{"formula": "Al3Fe4Si", "sg": "I4/mmm", "xc": "DFT-r2SCAN", "unit cell volume (Z = 2) [Å³]": 187.8}
{"formula": "Cd7MgTe8", "sg": "P3m1", "xc": "DFT-PBEsol", "unit-cell volume [Å³]": 545.4, "number of formula units Z": 1}